At the PBEsol level, Ca2Sn3PbTe6 (space group C2) (remark: doubtful: it relaxed to a cell whose proportions differ from the given one's by over 8%) shows a unit cell volume (24 atoms) of 763.3 Å³. At the r²SCAN+rVV10 level, Sb2Te5O16F8 (space group P-1) shows a unit cell volume of 370.4 Å³ and a number of atoms in the cell of 31. At the PBE level, RbO3Cl (space group R3m) shows a unit cell volume (hexagonal axes) of 293.7 Å³ and a number of formula units Z of 3. According to r2SCAN, MnPd4 (space group P-1) has a unit cell volume (5 atoms) of 74.77 Å³. At the HSE06 level, GaIn3PAs3 (space group Cm) shows a unit cell volume of 421.2 Å³ and a number of formula units Z of 2. At the PET-OMAD-S (machine-learned potential) level, NaTlSe2 (space group P-6m2) shows a unit cell volume of 113.3 Å³, a number of atoms in the cell of 4 and a volume per atom of 28.31 Å³. According to PET-OMat-S (machine-learned potential), TiPt2Ga (space group P63/mmc) has a unit cell volume of 131.4 Å³ and a number of atoms in the cell of 8. At the r²SCAN+rVV10 level, CeSiI (space group P-3m1) shows a unit cell volume (Z = 2) of 175.9 Å³. At the HISS level, In4AlSb5 (space group I-4m2) shows a cell volume of 664.2 Å³ and a number of atoms in the cell of 20. According to r2SCAN, potassium oxide (space group Pnma) has a volume of the conventional unit cell of 238.0 Å³ and a number of atoms in the cell of 12. At the r²SCAN+rVV10 level, Al3RhO6 (space group R-3) shows a unit cell volume (hexagonal axes, Z = 6) of 558.6 Å³. According to r2SCAN, Sc3TiC2Se2 (space group P3m1) has a unit cell volume of 124.3 Å³ and a number of atoms in the cell of 8.